Simulation summary

compound, space group, method, avg. NN distance at the Sn site (6 neighbors) [Å]
As1 I5 Sn4, C2/m, DFT-HSE06, 3.180